Computed values

Compound & Theory & Remark & Result \\
\hline
(SnO$_2$)$_{0.76}$(ZnO)$_{0.24}$ glass & r²SCAN+rVV10 & a learned potential made the glass; this method failed its lab check; its conductivities tend to be low & Allen–Feldman thermal conductivity κ$_{AF}$ at T = 100 K 0.441 W/(m·K); Allen–Feldman thermal conductivity κ$_{AF}$ at T = 150 K 0.589 W/(m·K); Allen–Feldman thermal conductivity κ$_{AF}$ at T = 200 K 0.692 W/(m·K); Allen–Feldman thermal conductivity κ$_{AF}$ at T = 250 K 0.764 W/(m·K); Allen–Feldman thermal conductivity κ$_{AF}$ at T = 400 K 0.876 W/(m·K); Allen–Feldman thermal conductivity κ$_{AF}$ at T = 500 K 0.909 W/(m·K) \\
amorphous Hf95Al5 oxynitride with 14% N & r²SCAN+rVV10 & a learned potential made the glass; this method failed its lab check; its conductivities tend to be low & Allen–Feldman thermal conductivity κ$_{AF}$ at T = 600 K 1.02 W/(m·K) \\